DFT results

With MACE-MPA-0 (machine-learned potential), we obtain for Co2NiSi6 (Cmcm, #63) a volume of the unit cell of 470.8 Å³ and a number of atoms in the cell of 36. Calculations on Rb2Pd3PtO6 (R-3m, #166) with DFT-r2SCAN yield a unit cell volume (hexagonal axes, 36 atoms) of 640.4 Å³. Calculations on cubic SrTiO3 (Pm-3m, #221) with revPBE yield a volume of the conventional unit cell (5 atoms) of 62.40 Å³ and a volume per atom of 12.48 Å³. With r2SCAN+D3(BJ)-ATM, we obtain for ordered In0.5Al0.5As (P3m1, #156) a cell volume V (12 atoms) of 303.7 Å³.